Calculations on Ac2MgCrO6 (#14) with r2SCAN+U yield an effective valence band density of states (300 K) of 4.7e+20 cm⁻³, a separation of the two highest valence bands in the VBM spin channel of 0.00 eV and an energy spacing ΔE between the α- and β-spin valence-band tops of 0.66 eV.
With r2SCAN+rVV10, we obtain for Rb3Sc2CrTe6 (#12) an effective valence band density of states (300 K) of 1.2e+19 cm⁻³, a separation of the two highest valence bands in the VBM spin channel of 0.00 eV and an energy spacing ΔE between the α- and β-spin valence-band tops of 0.07 eV.
Calculations on CsNiO2 (#12) with r2SCAN+U yield an effective valence band density of states (300 K) of 4.2e+20 cm⁻³, a separation of the two highest valence bands in the VBM spin channel of 0.00 eV and an energy spacing ΔE between the α- and β-spin valence-band tops of 0.02 eV.
Calculations on NiNb2O6 (#2) with r2SCAN+U yield an effective valence band density of states (300 K) of 5e+20 cm⁻³, a separation of the two highest valence bands in the VBM spin channel of 0.19 eV and an energy spacing ΔE between the α- and β-spin valence-band tops of 0.17 eV.
With r2SCAN+U, we obtain for NaCrSnF6 (#163) an effective valence band density of states (300 K) of 5.6e+19 cm⁻³, a separation of the two highest valence bands in the VBM spin channel of 0.36 eV and an energy spacing ΔE between the α- and β-spin valence-band tops of 0.36 eV.
With r2SCAN+U, we obtain for CsGeVF6 (#1) an effective valence band density of states (300 K) of 1.6e+21 cm⁻³, a separation of the two highest valence bands in the VBM spin channel of 0.13 eV and an energy spacing ΔE between the α- and β-spin valence-band tops of 1.83 eV.
With r2SCAN+U, we obtain for CoFePaO6 (P42nm) an effective valence band density of states (300 K) of 9.8e+19 cm⁻³, a separation of the two highest valence bands in the VBM spin channel of 0.00 eV and an energy spacing ΔE between the α- and β-spin valence-band tops of 0.16 eV.
With r2SCAN+U, we obtain for Co2OF3 (Imma) an effective valence band density of states (300 K) of 7.8e+20 cm⁻³, a separation of the two highest valence bands in the VBM spin channel of 0.03 eV and an energy spacing ΔE between the α- and β-spin valence-band tops of 0.03 eV.